rhombohedral AlNa₂KF₆ [No. 146] was studied in r2SCAN, of the electrons alone, at long wavelengths, where its refractive index anisotropy (Δn) equals 0.000 and its refractive index (RI) equals 1.373.

Within r2SCAN, of the electrons alone, at long wavelengths, zircon-type HfSiO₄ is found to have a refractive index anisotropy (Δn) of 0.052 and a refractive index (RI) of 1.925.